Simulation summary

- CaYMgNbO₆ (No. 4): HSE06 theoretical energy band gap 5.43 eV
- cubic perovskite BaPaO₃: r2SCAN shifted to the HSE06 gap long-wavelength refractive index 2.10, high-frequency relative permittivity 4.42, refractive index at a wavelength of 589 nm 2.32, photon energy hν at the 1 per micron onset of direct absorption 1.84 eV, theoretical E_onset − Eg 0.38 eV, photon energy hν at the 10 per micron onset of direct absorption 2.31 eV